{"formula": "SrAuP", "sg": "P6̄m2", "xc": "PET-OMAD-S (machine-learned potential)", "S(298.15 K) [J/(mol K)]": 119.31}
{"formula": "Mn₂AlB₂ MAB phase", "case": "-1.2% isotropic strain within the (001) plane", "xc": "PBEsol+DMFT", "electronic specific-heat coefficient γ [mJ/(mol K²)]": 22.495}
{"formula": "Sr₄Pt₃Si", "sg": "Pmm2", "xc": "r²SCAN", "energy above the convex hull [meV per atom]": 92, "cohesive energy per atom [eV per atom]": 4.43, "density of states at the Fermi energy [per eV per atom]": 0.39, "γ_bare [mJ/(mol K²)]": 7.28, "ρ_calc [g/cc]": 7.26, "formation energy per atom including spin-orbit coupling [eV per atom]": -0.787}
{"formula": "SrCaMg2Bi4", "sg": "I4mm", "xc": "r2SCAN+rVV10", "energy above the convex hull [meV per atom]": 27, "cohesive energy per atom [eV per atom]": 2.93, "density of states at the Fermi energy [per eV per atom]": 0.22, "γ_bare [mJ/(mol K²)]": 4.24, "ρ_calc [g/cc]": 6.90, "formation energy per atom including spin-orbit coupling [eV per atom]": -0.668}
{"formula": "ZrTi₅Sn₃", "sg": "P6₃/mcm", "xc": "r²SCAN", "energy above the convex hull [meV per atom]": 34, "cohesive energy per atom [eV per atom]": 4.73, "density of states at the Fermi energy [per eV per atom]": 0.10, "γ_bare [mJ/(mol K²)]": 2.07, "ρ_calc [g/cc]": 6.70, "formation energy per atom including spin-orbit coupling [eV per atom]": -0.406}
{"formula": "Ti₄NbS₈", "sg": "R3̄m", "xc": "r²SCAN", "energy above the convex hull [meV per atom]": 63, "cohesive energy per atom [eV per atom]": 5.25, "density of states at the Fermi energy [per eV per atom]": 0.49, "γ_bare [mJ/(mol K²)]": 15.1, "ρ_calc [g/cc]": 3.82}
{"formula": "ε-FeSi", "sg": "P2₁3", "case": "-4.5% isotropic strain within the (110) plane", "xc": "PBEsol+DMFT", "electronic specific-heat coefficient γ [mJ/(mol K²)]": 3.866, "measured": "FeSi (cubic, P213): Sommerfeld coefficient = 5.1 mJ/(mol K²) (linear term below 0.1 K, from defect-induced carriers)"}
{"formula": "La₂In₈Al", "sg": "P4/mmm", "xc": "r²SCAN", "energy above the convex hull [meV per atom]": 32, "cohesive energy per atom [eV per atom]": 3.19, "density of states at the Fermi energy [per eV per atom]": 0.42, "γ_bare [mJ/(mol K²)]": 10.9, "ρ_calc [g/cc]": 6.95}